* orthorhombic CoB (Cmcm, No. 63), [010], [100] shear strain component = +3.38%: MACE-MPA-0 (machine-learned potential) min. optical phonon freq. at Γ (imag. as negative) 191.8 cm⁻¹
* monoclinic Ca$_{4}$LaB$_{3}$O$_{10}$ (Cm, No. 8), at 2.5 gigapascals: GGA-PBEsol (remark: without LO-TO splitting) top zone-centre optical mode 1338 cm⁻¹
* InSb3Se6 (P21/m): HSE calculated energy gap 0.6 eV
* orthorhombic ScHf$_{2}$Rh$_{2}$ (Cmcm, No. 63): r²SCAN hyperbolic window width 0.00 eV, ⟨ε$_{2}$^inter⟩ (800–2500 nm) 46
* orthorhombic ThTc (Cmcm, No. 63): r²SCAN K$_{0}$ 71 GPa
* tetragonal ZnInGaSe$_{4}$ (I-4, No. 82): r²SCAN + SOC undoped Seebeck coefficient α at 900 K (scattering rate ∝ DOS) -899 μV/K
* CuAlS$_{1.5}$Te$_{0.5}$ (I-42d, No. 122), random-alloy phase: HSE calculated energy gap 2.3 eV
* TaAgGa (P4/nmm): vdW-DF2 (remark: doubtful: it includes the strain energy of another functional's geometry) formation energy from the elements 0.2 eV per atom
* Hf2SnS4Se2 (P3m1): rVV10 (remark: without LO-TO splitting) top zone-centre optical mode 317 cm⁻¹
* cubic La$_{4}$Pd$_{12}$As (Im-3m, No. 229): r²SCAN lightness (L*) 72, a* coordinate in CIELAB color space 2, CIE b* -3, chroma C* 4
* LaHg2Zn (Fm-3m): GGA-PBEsol (remark: without LO-TO splitting) top zone-centre optical mode 126 cm⁻¹
* tetragonal La$_{2}$Ir$_{4}$AgGe$_{3}$ (P-4m2, No. 115): r²SCAN number of electrons in occupied 5d states per La atom 2.1, mean energy of the filled lanthanum 5d states measured from the Fermi level -3.00 eV, number of electrons in occupied 4f states per La atom 0.2, mean energy of the filled lanthanum 4f states measured from the Fermi level -2.02 eV, number of electrons in occupied 5d states per Ir atom 8.1, mean energy of the filled iridium 5d states measured from the Fermi level -2.81 eV
* orthorhombic Sc$_{2}$SiGeO$_{7}$ (Imma, No. 74): GGA-PBEsol (remark: doubtful: the cell and its end members may not have kept one structure) energy of mixing ΔE$_{mix}$ (reference states: Sc$_{2}$Si$_{2}$O$_{7}$ and Sc$_{2}$Ge$_{2}$O$_{7}$, both in space group Fd-3m) 2.379 meV/atom
* Ag$_{3}$PS$_{4}$ (100) [Pmn2$_{1}$] on a MgWO$_{4}$ (11-1) [P2/c] substrate: r²SCAN+rVV10 with HSE06 band edges valence band offset ΔE$_{v}$ (positive if lower in MgWO$_{4}$) 2.45 eV, conduction band offset ΔE$_{c}$ (positive if lower in MgWO$_{4}$) -0.06 eV
* rhombohedral BiAsSe$_{3}$ (R3m, No. 160), freestanding sheet, 3L: vdW-DF-C09 cleavage energy 0.4 J/m2
* tetragonal AgCuGa$_{2}$Se$_{4}$ (I-4, No. 82), Ni substitutional on Cu: HSE (+1/0) CTL above the VBM 0.46 eV, donor ionization energy (+1/0) 0.85 eV